Simulation summary

At the PBEsol level, NbFeSb (F-43m) shows an average electron effective mass of 0.30 mₑ. According to r2SCAN, HfMnSb2 (P-3m1) has a ρ_calc of 8.45 g/cm3, a formation energy with respect to competing phases of -13 meV/atom, a cohesive energy of 4.11 eV per atom and a N(E_F) of 0.38 per eV per atom. At the r2SCAN level, TlAgN2O4 (C2/m) shows a ρ_calc of 5.29 g/cm3, a formation energy with respect to competing phases of 145 meV/atom and a cohesive energy of 3.53 eV per atom. According to r2SCAN, Mn2VO4 (Cmc21) has a ρ_calc of 5.31 g/cm3, a formation energy with respect to competing phases of 51 meV/atom and a cohesive energy of 5.44 eV per atom. According to LDA, Al2AsSb (P-4m2) has a formation energy from the elements of -0.28 eV per atom. According to r2SCAN, AuNa2P (Cmcm) has a ρ_calc of 5.33 g/cm3, a formation energy with respect to competing phases of -92 meV/atom and a cohesive energy of 2.81 eV per atom. At the PBE level, Zr2Ni (I4/mcm) shows a DOS within ~0.2 eV of E_F of 1.087 states/eV per atom. According to r2SCAN, NbPbBa2O6 (Fm-3m) has a ρ_calc of 7.12 g/cm3, a cohesive energy of 5.64 eV per atom and a N(E_F) of 0.197 per eV per atom.